When triclinic Er$_{2}$(C$_{2}$O$_{4}$)(HPO$_{3}$)$_{2}$·4H$_{2}$O (space group P$\bar{1}$) is calculated with r2SCAN (remark: without LO-TO splitting), the highest-frequency Γ mode without LO–TO splitting is 3688 cm⁻¹. When triclinic InPO$_{4}$·H$_{2}$O (space group P$\bar{1}$) is calculated with r2SCAN (remark: without LO-TO splitting), the highest-frequency Γ mode without LO–TO splitting is 3390 cm⁻¹. We ran r2SCAN on tetragonal GaSnS$_{2}$ (space group I4/mcm) (remark: has imaginary modes; without LO-TO splitting) and found that its highest-frequency Γ mode without LO–TO splitting is 373 cm⁻¹. We ran N12 on Mg2Hg3Se3Te2 (space group R3m) (+3% biaxial strain in the (0001) plane) (remark: without LO-TO splitting) and found that its highest-frequency Γ mode without LO–TO splitting is 300 cm⁻¹. When trigonal Y$_{2}$ErAuZn$_{2}$ (space group P$\bar{3}$m1) is calculated with PET-OMat-S (machine-learned potential) (remark: without LO-TO splitting), the highest-frequency Γ mode without LO–TO splitting is 159 cm⁻¹. We ran r2SCAN on RbIO3 (space group R3m) (remark: without LO-TO splitting) and found that its highest-frequency Γ mode without LO–TO splitting is 754 cm⁻¹. When orthorhombic Bi$_{3}$AlS$_{6}$ (space group Cmc2$_{1}$) is calculated with r2SCAN+rVV10 (remark: without LO-TO splitting), the highest-frequency Γ mode without LO–TO splitting is 461 cm⁻¹. When Mn2CoSn (space group F-43m) (-1% biaxial strain in the (111) plane) is calculated with r2SCAN (remark: without LO-TO splitting), the highest-frequency Γ mode without LO–TO splitting is 254 cm⁻¹.